CsRb2Ag3BiSb (No. 160) was studied in DFT-PBEsol, where its cell volume V (hexagonal axes, Z = 3) equals 811.9 Å³.
Within SevenNet-l3i5 (machine-learned potential), TiNiSi4 (R-3m) is found to have a conventional cell volume (hexagonal axes, 18 atoms) of 270.5 Å³.
Within DFT-r2SCAN, Ga2GeP2 (No. 44) is found to have a volume of the unit cell (Z = 4) of 415.2 Å³ and a volume per atom of 20.76 Å³.
WReSe4 (Cm) was studied in PBE+D3(BJ), where its unit cell volume equals 236.4 Å³, its number of atoms in the cell equals 12 and its volume per atom equals 19.70 Å³.
Within DFT-HSE06, AlBO3 (No. 33) is found to have a volume of the conventional unit cell of 198.8 Å³, a number of atoms in the cell of 20 and a volume per atom of 9.940 Å³.
SrLaZn2Si2 (No. 164) was studied in MACE-MPA-0 (machine-learned potential), where its cell volume (6 atoms) equals 140.1 Å³ and its volume per atom equals 23.34 Å³.
Fe2Co3Ni3 (P-4m2) was studied in RPBE, where its unit cell volume (Z = 1) equals 91.19 Å³.
Within vdW-DF3-opt1, TaNiGa (No. 216) is found to have a unit cell volume of 183.4 Å³, a number of atoms in the cell of 12 and a volume per atom of 15.29 Å³.